trigonal Rb2Hg7 (space group P-3m1) by r²SCAN → cell volume V 282.4 Å³, number of formula units Z 1
rhombohedral LaBiO3 (space group R3c) by B3LYP → unit-cell volume (hexagonal axes) 602.4 Å³, number of atoms in the cell 30, volume per atom 20.08 Å³
monoclinic NaVO2 (space group C2/m) by PET-OMat-S (machine-learned potential) → volume of the unit cell (8 atoms) 88.57 Å³, volume per atom 11.07 Å³
monoclinic AlB3N3Sb (space group Cm) by PET-OMat-S (machine-learned potential) → unit-cell volume 202.4 Å³, number of atoms in the cell 16, volume per atom 12.65 Å³
TaNiSi2 (space group I4/mmm) by PBEsol → volume of the unit cell (8 atoms) 106.5 Å³
monoclinic PbZrO4 (space group P2/c) by r²SCAN → conventional cell volume 157.9 Å³, number of atoms in the cell 12
orthorhombic Cu3MoAsSe3 (space group Cmc21) by r²SCAN → unit cell volume (32 atoms) 697.3 Å³, volume per atom 21.79 Å³
rhombohedral La2NF (space group R-3m) by r²SCAN → cell volume V (hexagonal axes, Z = 3) 219.6 Å³
CsTaO3 (space group R-3) by HSE06 → conventional cell volume (hexagonal axes, 30 atoms) 566.6 Å³
Ir2Rh (space group P4/mmm) by MACE-MPA-0 (machine-learned potential) → volume of the unit cell (Z = 2) 85.65 Å³
tetragonal TiPt3 (space group I4/mmm) by PBEsol → conventional cell volume (8 atoms) 118.9 Å³, volume per atom 14.86 Å³
monoclinic Cu2RuO5 (space group P2/m) by r²SCAN → unit cell volume (Z = 2) 161.4 Å³, volume per atom 10.09 Å³